r²SCAN+rVV10 predicts that Pt₂SnHfS₈ in P2/m, no. 10 (remark: doubtful) has a hole effective mass m_h* harmonically averaged over directions of 0.912 m_0.
r²SCAN+rVV10 with HSE06 band edges predicts that the orthorhombic SrCO₃(101)/cubic ZrO₂(110) interface has a VBO (SrCO₃ − ZrO₂) of -1.00 eV and a CBO (SrCO₃ − ZrO₂) of 0.40 eV.
r²SCAN gives B_Ge–Si_Ge in α-germanium a lowest energy found relative to the nearest-neighbour configuration for defects 4.01 Å apart in charge state -1 of 0.05 eV, a lowest energy found relative to the nearest-neighbour configuration for defects 4.71 Å apart in charge state -1 of 0.02 eV and a lowest energy found relative to the nearest-neighbour configuration for defects 5.68 Å apart in charge state -1 of 0.03 eV.
r²SCAN predicts that Al₂IrMgBa in P4/mmm, no. 123 has a bulk modulus B_0 of 72 GPa.
r²SCAN gives a (102̄)-oriented surface of CaP₇ in P2₁/c, no. 14 (terminated by CaP over 2 P) a calculated surface bandgap E_g of 1.19 eV.
HSE06 with spin–orbit coupling predicts that the InGaP (In content 81.25%)/InAlP (In content 87.5%) interface, pseudomorphic on GaAs₀.₄₃₇₅Sb₀.₅₆₂₅(001) has a CBO (In₀.₈₇₅Al₀.₁₂₅P − In₀.₈₁₂₅Ga₀.₁₈₇₅P) of 0.115 eV, a VBO (In₀.₈₁₂₅Ga₀.₁₈₇₅P − In₀.₈₇₅Al₀.₁₂₅P) of 0.095 eV, a calculated band gap E_g of In₀.₈₁₂₅Ga₀.₁₈₇₅P of 1.315 eV and a calculated band gap E_g of In₀.₈₇₅Al₀.₁₂₅P of 1.525 eV.
r²SCAN with HSE06 band edges gives N on S's site in AgCuCdSiS4 in I-4 (in the growth that favours it most) (remark: further charges may be stable) a defect formation enthalpy with the Fermi energy at midgap of 2.47 eV.
r²SCAN gives MgAlF₅·2H₂O in Imma, no. 74 a per-atom electron population of the occupied F(2p) states of 5.7 and a fluorine 2p band centre (filled states only, valence band top at zero) of -2.82 eV.
r²SCAN gives SrAu4Zn6 in P-6m2 a calculated electronic band gap of 0.00 eV.
r²SCAN gives Au₃SiBi in Imma, no. 74 a plasma frequency of 5.58 eV, a root-mean-square Fermi velocity of 9.49 ×10⁵ m/s, a ρ_0λ product of 15.5 ×10⁻¹⁶ Ω m², a smallest principal plasma frequency of 3.14 eV, a Drude plasma energy (maximum over directions) of 6.53 eV and an electrical resistivity times electron mean free path (ρ·λ) for transport along the best axis of 11.5 ×10⁻¹⁶ Ω m².
r²SCAN+rVV10 predicts that MgLa₅Te₈ in I4̄, no. 82 has a La 5d projected DOS at the Fermi level (states/eV per La atom) of 0.87, a La 4f projected DOS at the Fermi level (states/eV per La atom) of 0.22, a Te 5s projected DOS at the Fermi level (states/eV per Te atom) of 0.013 and a Te 5p projected DOS at the Fermi level (states/eV per Te atom) of 0.064.
HSE gives RhNiF₆ in R3̄, no. 148 (+2.4% biaxial strain in the (0001) plane, other dimensions held) a magnetic moment of 0.38 μ_B/atom.
r²SCAN+rVV10 gives Nb₆Zr₆CsGe₁₂Sb₈Te₄ in Fmmm, no. 69 a ΔH_f of -0.61 eV atom⁻¹.
r²SCAN+rVV10 predicts that TiMn₂Te₆ in C2/m, no. 12 has a saturation magnetization of 0.30 T and a spin polarization at E_F of 67 %.
GGA-PBEsol gives Hf3N in P6322 a bulk modulus B_0 of 163 GPa.
r²SCAN+rVV10 with HSE06 band edges gives the rhombohedral RbLuS₂(101̄4)/trigonal Te(101̄0) interface a VBO (RbLuS₂ − Te) of -1.09 eV and a CBO (RbLuS₂ − Te) of 1.73 eV.